Simulation summary

Hf2ON2 (P1) by r2SCAN shifted to the HSE06 gap => n(0) 2.48, electronic contribution to the dielectric constant 6.16, index of refraction n for 589 nm light 2.58, zero-frequency electronic birefringence Δn(0) 0.032, optical birefringence at 589 nm 0.039, Abbe coefficient 20
Sr4BiNTe (Cmcm, orthorhombic) by r2SCAN+rVV10 shifted to the HSE06 gap => n(0) 2.64, electronic contribution to the dielectric constant 6.98, index of refraction n for 589 nm light 3.07, zero-frequency electronic birefringence Δn(0) 0.071, optical birefringence at 589 nm 0.152, energy at which direct absorption first reaches 1 per micrometre 1.71 eV
BaEu2V2O8 (R-3m, rhombohedral) by r2SCAN shifted to the HSE06 gap => n(0) 2.35, electronic contribution to the dielectric constant 5.53, index of refraction n for 589 nm light 3.40, zero-frequency electronic birefringence Δn(0) 0.194, optical birefringence at 589 nm 0.037, energy at which direct absorption first reaches 1 per micrometre 1.88 eV
Cs2NaIF6 (P-1, triclinic) by r2SCAN shifted to the HSE06 gap => n(0) 1.58, electronic contribution to the dielectric constant 2.49, index of refraction n for 589 nm light 1.60, zero-frequency electronic birefringence Δn(0) 0.150, optical birefringence at 589 nm 0.162, Abbe coefficient 44
BaSb2F12 (P-1, triclinic) by r2SCAN+rVV10 shifted to the HSE06 gap => n(0) 1.49, electronic contribution to the dielectric constant 2.23, index of refraction n for 589 nm light 1.50, zero-frequency electronic birefringence Δn(0) 0.014, optical birefringence at 589 nm 0.014, Abbe coefficient 87
BaZnBe2(BO3)2F2 (P-3, trigonal) by r2SCAN shifted to the HSE06 gap => n(0) 1.66, electronic contribution to the dielectric constant 2.77, index of refraction n for 589 nm light 1.68, zero-frequency electronic birefringence Δn(0) 0.038, optical birefringence at 589 nm 0.039, Abbe coefficient 82
YCoF5 (C2/c, monoclinic) by r2SCAN+U shifted to the HSE06 gap => n(0) 1.47, electronic contribution to the dielectric constant 2.17, index of refraction n for 589 nm light 1.48, zero-frequency electronic birefringence Δn(0) 0.020, optical birefringence at 589 nm 0.021, Abbe coefficient 80
Cs3KAu4 (Pmmm) by r2SCAN shifted to the HSE06 gap => n(0) 2.53, electronic contribution to the dielectric constant 6.40, index of refraction n for 589 nm light 3.07, zero-frequency electronic birefringence Δn(0) 0.021, optical birefringence at 589 nm 0.010, energy at which direct absorption first reaches 1 per micrometre 1.63 eV
CsNiTiOF5 (Imma, orthorhombic) by r2SCAN+U shifted to the HSE06 gap => n(0) 1.68, electronic contribution to the dielectric constant 2.83, index of refraction n for 589 nm light 1.72, zero-frequency electronic birefringence Δn(0) 0.247, optical birefringence at 589 nm 0.292, Abbe coefficient 27
CsCdAsBr6 (P312, trigonal) by r2SCAN+rVV10 shifted to the HSE06 gap => n(0) 2.00, electronic contribution to the dielectric constant 4.00, index of refraction n for 589 nm light 2.10, zero-frequency electronic birefringence Δn(0) 0.021, optical birefringence at 589 nm 0.032, Abbe coefficient 13
K2Ca2BiSb (P4mm) by r2SCAN shifted to the HSE06 gap with spin–orbit coupling => n(0) 2.57, electronic contribution to the dielectric constant 6.61, index of refraction n for 589 nm light 3.27, zero-frequency electronic birefringence Δn(0) 0.042, optical birefringence at 589 nm 0.056, energy at which direct absorption first reaches 1 per micrometre 1.70 eV
VBrCl3 (P21/m, monoclinic) by r2SCAN+U+rVV10 shifted to the HSE06 gap => n(0) 1.90, electronic contribution to the dielectric constant 3.62, index of refraction n for 589 nm light 2.00, zero-frequency electronic birefringence Δn(0) 0.085, optical birefringence at 589 nm 0.126, energy at which direct absorption first reaches 1 per micrometre 2.91 eV
K2BeH4 (Pnma, orthorhombic) by r2SCAN shifted to the HSE06 gap => n(0) 1.62, electronic contribution to the dielectric constant 2.62, index of refraction n for 589 nm light 1.65, zero-frequency electronic birefringence Δn(0) 0.002, optical birefringence at 589 nm 0.002, Abbe coefficient 32
CoFeCrO4 (Imma) by r2SCAN+U shifted to the HSE06 gap => n(0) 2.25, electronic contribution to the dielectric constant 5.07, index of refraction n for 589 nm light 2.39, zero-frequency electronic birefringence Δn(0) 0.078, optical birefringence at 589 nm 0.098, Abbe coefficient 10
LiCuIn2Se4 (I-4, tetragonal) by r2SCAN+rVV10 shifted to the HSE06 gap => n(0) 2.62, electronic contribution to the dielectric constant 6.85, index of refraction n for 589 nm light 2.90, zero-frequency electronic birefringence Δn(0) 0.047, optical birefringence at 589 nm 0.081, energy at which direct absorption first reaches 1 per micrometre 1.58 eV
CaP3 (C2/m) by r2SCAN shifted to the HSE06 gap => n(0) 3.20, electronic contribution to the dielectric constant 10.3, index of refraction n for 589 nm light 3.87, zero-frequency electronic birefringence Δn(0) 0.209, optical birefringence at 589 nm 0.637, energy at which direct absorption first reaches 1 per micrometre 1.33 eV